Simulation summary

| crystal | symmetry | functional | result |
|---|---|---|---|
| zinc-blende Sn0.5Ge0.5 | - | DFT-r2SCAN | energy above hull 30 meV/atom; cohesive energy 3.54 eV/atom; states at Fermi level 0.003 per eV per atom; unenhanced Sommerfeld coefficient 0.008 mJ/(mol K²); density 5.52 g/cm³; formation energy with spin-orbit coupling 0.031 eV/atom |
| Mg3Ir8B6 | Fmmm | DFT-r2SCAN | energy above hull 7 meV/atom; cohesive energy 6.29 eV/atom; states at Fermi level 0.16 per eV per atom; unenhanced Sommerfeld coefficient 6.5 mJ/(mol K²); density 12.66 g/cm³; formation energy with spin-orbit coupling -0.433 eV/atom |
| ZnNi6Cr | P4/mmm | DFT-r2SCAN | energy above hull 2 meV/atom; cohesive energy 4.17 eV/atom; states at Fermi level 0.90 per eV per atom; unenhanced Sommerfeld coefficient 16.88 mJ/(mol K²); density 8.91 g/cm³ |
| InZn2As2 | P-3m1 | DFT-r2SCAN | energy above hull 90 meV/atom; cohesive energy 2.39 eV/atom; states at Fermi level 0.23 per eV per atom; unenhanced Sommerfeld coefficient 2.75 mJ/(mol K²); density 6.33 g/cm³ |
| Pd3MoHf4 | P4/mmm | DFT-r2SCAN | energy above hull 58 meV/atom; cohesive energy 5.93 eV/atom; states at Fermi level 0.84 per eV per atom; unenhanced Sommerfeld coefficient 15.76 mJ/(mol K²); density 12.93 g/cm³; formation energy with spin-orbit coupling -0.513 eV/atom |
| LaRu2In2B | P4/mmm | DFT-r2SCAN | energy above hull 37 meV/atom; cohesive energy 5.04 eV/atom; states at Fermi level 0.31 per eV per atom; unenhanced Sommerfeld coefficient 4.44 mJ/(mol K²); density 8.59 g/cm³ |
| Al8Zn | I4/mmm | DFT-r2SCAN | energy above hull 19 meV/atom; cohesive energy 3.34 eV/atom; states at Fermi level 0.32 per eV per atom; unenhanced Sommerfeld coefficient 6.75 mJ/(mol K²); density 3.29 g/cm³ |
| AgPdYLa | F-43m | DFT-r2SCAN | energy above hull 77 meV/atom; cohesive energy 4.27 eV/atom; states at Fermi level 0.76 per eV per atom; unenhanced Sommerfeld coefficient 7.20 mJ/(mol K²); density 7.50 g/cm³ |
| Pd6CrTe2 | I4mm | DFT-r2SCAN | energy above hull 25 meV/atom; cohesive energy 3.89 eV/atom; states at Fermi level 0.77 per eV per atom; unenhanced Sommerfeld coefficient 16.38 mJ/(mol K²); density 9.51 g/cm³; formation energy with spin-orbit coupling -0.260 eV/atom |
| AlCo3O6 | C2/m | r2SCAN+U | energy above hull 109 meV/atom; states at Fermi level 0.13 per eV per atom; unenhanced Sommerfeld coefficient 3.0 mJ/(mol K²); density 5.12 g/cm³ |
| ZnNiBa2N | P4/mmm | DFT-r2SCAN | energy above hull 112 meV/atom; cohesive energy 3.34 eV/atom; states at Fermi level 0.49 per eV per atom; unenhanced Sommerfeld coefficient 5.80 mJ/(mol K²); density 5.69 g/cm³ |
| ScZrFe2 | P4/mmm | DFT-r2SCAN | energy above hull 203 meV/atom; cohesive energy 4.72 eV/atom; states at Fermi level 1.13 per eV per atom; unenhanced Sommerfeld coefficient 10.60 mJ/(mol K²); density 6.03 g/cm³ |